{"compound": "(NH4)2CuF4·2H2O", "space_group": "C2/c", "method": "r2SCAN+rVV10", "unit cell volume [Å³]": 641.8, "number of formula units Z": 4}
{"compound": "Cd3Zn2Se5", "space_group": "I-4m2", "method": "Stillinger-Weber (force field)", "unit cell volume (20 atoms) [Å³]": 512.0}
{"compound": "LaNdAl6", "space_group": "P-6m2", "method": "DFT (r2SCAN)", "unit cell volume [Å³]": 174.1, "number of formula units Z": 1, "volume per atom [Å³]": 21.76}
{"compound": "Nb3WMo4", "space_group": "P4/mmm", "method": "r2SCAN+rVV10", "unit cell volume (Z = 1) [Å³]": 130.6, "volume per atom [Å³]": 16.33}
{"compound": "MgZnTe2", "space_group": "R-3m", "method": "CHGNet 0.3.0 (machine-learned potential)", "unit cell volume (hexagonal axes) [Å³]": 306.0, "number of formula units Z": 3, "volume per atom [Å³]": 25.50}
{"compound": "Cs2CuAuCl6", "space_group": "I4/mmm", "method": "DFT (r2SCAN)", "unit cell volume [Å³]": 564.0, "number of atoms in the cell": 20, "volume per atom [Å³]": 28.20}
{"compound": "NaCa2ReN4", "space_group": "Pmn2_1", "method": "DFT (r2SCAN)", "unit cell volume [Å³]": 261.1, "number of atoms in the cell": 16, "volume per atom [Å³]": 16.32}
{"compound": "Hf4GaS8", "space_group": "F-43m", "method": "hybrid DFT (HSE06)", "unit cell volume [Å³]": 1132, "number of formula units Z": 4}
{"compound": "NaB6C", "space_group": "Amm2", "method": "MACE-MPA-0 (machine-learned potential)", "unit cell volume [Å³]": 257.4, "number of formula units Z": 4}
{"compound": "LaAgMgAl4", "space_group": "P4/mmm", "method": "SOGGA", "unit cell volume (7 atoms) [Å³]": 144.3}
{"compound": "Mn6NiZnSn", "space_group": "P3m1", "method": "DFT (r2SCAN)", "unit cell volume [Å³]": 132.2, "number of atoms in the cell": 9}
{"compound": "La2ICl2", "space_group": "C2/m", "method": "r2SCAN+rVV10", "unit cell volume (20 atoms) [Å³]": 664.6, "volume per atom [Å³]": 33.23}